Calculations on Zr2Ta2Rh (I4/mmm) with r2SCAN+D3(BJ) (remark: doubtful: it includes the strain energy of another functional's geometry) yield a formation energy of -0.34 eV per atom.
Calculations on cubic HfPd3 (Pm-3m) with r2SCAN yield a lattice constant a of 3.981 Å, a density of 13.10 g/cm³, a mean distance to the nearest neighbour of 2.815 Å and a mean distance from Pd to its 12 nearest neighbours of 2.815 Å.
Calculations on tetragonal CaY2Ag2 (P4/mbm) with r2SCAN yield a formation energy of -0.21 eV per atom.
Calculations on the Tc3Ni/ZrO2 interface with r2SCAN with HSE06 band edges (remark: a learned potential made the glass; doubtful) yield a hole barrier of 3.646 eV.